Computed values

formula, symmetry, case, functional, E_vac − E_VBM [eV]
CuAlTeS, "I2_12_12_1, orthorhombic", "(0 1 1) facet, S-terminated, with Al beneath, from the bulk band edges", hybrid DFT (HSE06), 6.06
K2H7P3O9, "P-1, triclinic", "(1 0 1) facet, terminated by H (out of HO), with O, H, HO, P, O (out of HO) and P beneath, from the bulk band edges", DFT (r2SCAN), 7.28
GaMoO4, I41md, "(310) surface, ending in 2 O over 2 O, GaMo and 2 O, from the bulk band edges", r2SCAN+U, 7.06
PtAsP, "P2_13, cubic", "(1 1 0) facet, As-terminated, with Pt2AsP beneath, from the bulk band edges", DFT (r2SCAN), 5.20
indium tellurate, "P321, trigonal", "(11-20) facet, terminated by 2 In, with 2 O beneath, from the bulk band edges", hybrid DFT (HSE06), 8.21
clinopyroxene manganese metagermanate, -, "(0 1 0) facet, terminated by 2 O, with Mn beneath, from the bulk band edges", hybrid DFT (HSE06), 6.31
dibismuth tetroxide, "C2/c, monoclinic", "(1 0 0) facet, terminated by a half layer of Bi, with O beneath, from the bulk band edges", hybrid DFT (HSE06), 6.23
scandium oxide bromide, -, "neutral vacancy on the Br sublattice (V_Br) in a sheet, 24-atom cell", hybrid DFT (HSE06), 4.48
hexagonal trilithium phosphide, -, "(10-11) facet, Li-terminated, with 2 Li beneath, from the bulk band edges", DFT (r2SCAN), 3.02
barium cobalt arsenate, "R-3, rhombohedral", "(01-15) facet, O-terminated, with O beneath, from the bulk band edges", hybrid DFT (HSE06), 7.47
AgCuCdSiS4, "I-4, tetragonal", "(1 1 2) facet, S-terminated, with AgCuCdSi beneath, from the bulk band edges", DFT (r2SCAN), 6.54
MgTiN2, "R-3m, rhombohedral", (10-14) facet, DFT (r2SCAN), 4.31
K2NaAlP2, "Ibam, orthorhombic", "(0 1 1) facet, P-terminated, with K beneath, from the bulk band edges", r2SCAN+rVV10, 3.89
BaGa(BO3)F2, "P6_3/m, hexagonal", "(0001) facet, GaBO3-terminated, with F beneath, from the bulk band edges", DFT (r2SCAN), 7.76
Ga3AlN4, "Cm, monoclinic", "(1 1 -1) facet, Ga2N2-terminated, with GaAlN2 beneath, from the bulk band edges", hybrid DFT (HSE06), 6.43
BGO (bismuth orthogermanate), -, "(1 1 0) facet, O-terminated, with a half layer of Bi, O and Ge beneath, from the bulk band edges", hybrid DFT (HSE06), 7.34